We ran DFT (r2SCAN) on orthorhombic OsScTcW (space group Pmma) and found that its resistivity ρ at 300 K is 7.2 μΩ cm. We ran DFT (r2SCAN) on hexagonal AuIn (space group P6_3/mmc) and found that its volumetric mass density is 11.59 g/cm3, its energy above the lowest-energy combination of other phases is -27 meV per atom, its E_coh per atom is 3.19 eV/atom and its N(E_F) is 0.41 per eV per atom. We ran DFT (r2SCAN) on orthorhombic AsF2Na5S4 (space group Amm2) and found that its d_h is 3.1 pC/N, its minimum principal converse piezoelectric coefficient d with the field along the polar axis is -9.1 pC/N, its max. piezoelectric shear coefficient d_shear is 31.1 pC/N and its highest piezoelectric coupling k² for thickness-shear vibration is 15.7 %. We ran DFT-PBE on α-ClCs (at 3 gigapascals) and found that its theoretical E_g^dir is 5.987 eV. In experiments on ClCs (Pm-3m) at ambient pressure, the band gap is 8.2 eV.